First-principles data

With DFT (r2SCAN), we obtain for MgAg6 in R-3m a width of the energy range where the principal components of Re ε differ in sign of 0.00 eV and a mean imaginary part of the interband dielectric function from 800 to 2500 nm of 8.8.
Calculations on YSc3Zn8 in P3m1 with DFT (r2SCAN) yield an atomic volume of 17.1 Å³ per atom.
With r2SCAN+rVV10, we obtain for B3S3Br3 in P21/c an energy offset between the first and second valence bands of 0.00 eV.
With r2SCAN+rVV10 and r2SCAN, we obtain for Ag2CdSiSe4 in I-42m a conduction-band Fröhlich electron–phonon coupling constant of 0.359, an electron polaron binding energy E_p of 8.1 meV, a polaron effective mass m*_p (electron) of 0.13 m₀, a Fröhlich electron-phonon coupling parameter for holes of 1.01, a hole polaron binding energy of 23 meV and a m* (hole polaron) of 1.1 m₀.
Calculations on P on F's site in SrZnPF in P4/nmm with DD-RSH-CAM yield a (2+/0) defect level above the top of the valence band of 0.79 eV and a (2+/0) defect level below the bottom of the conduction band of 1.46 eV.
Calculations on rhombohedral KIO3 in R3m with BLYP yield an optical permittivity ε_opt of 3.14.
Calculations on PdPtAuSn in I-4m2 with DFT (r2SCAN) yield an enthalpy of formation of -0.29 eV atom⁻¹.
Calculations on the (100) surface of BaZrSe3 in Pnma with r2SCAN+rVV10 yield a surface ionisation energy of 5.96 eV.